Computed values

CsIO3 in R3m, No. 160; DFT-r2SCAN; ordinary refractive index 1.824; refractive index for polarisation parallel to the c-axis 1.709
SrCaZn2As3 in C2/m, No. 12; DFT-r2SCAN; enthalpy of formation -1.0 eV per atom